{"formula": "wurtzite BeO", "sg": "P63mc", "xc": "r²SCAN", "mh* (Fröhlich model) [m0]": 2.3, "Fröhlich-model mass m* of conduction electrons [m0]": 0.61}
{"formula": "Cu2ZnSiTe2S2", "sg": "C2", "xc": "r²SCAN", "mh* (Fröhlich model) [m0]": 0.91, "Fröhlich-model mass m* of conduction electrons [m0]": 0.17}
{"formula": "zinc-blende GaP", "sg": "F-43m", "xc": "r²SCAN", "mh* (Fröhlich model) [m0]": 0.45, "Fröhlich-model mass m* of conduction electrons [m0]": 0.35}
{"formula": "Cd3ZnS4", "sg": "P-43m", "xc": "r²SCAN", "mh* (Fröhlich model) [m0]": 0.88, "Fröhlich-model mass m* of conduction electrons [m0]": 0.16}
{"formula": "zircon-type LaVO4", "xc": "r²SCAN", "mh* (Fröhlich model) [m0]": 2.4, "Fröhlich-model mass m* of conduction electrons [m0]": 1.3}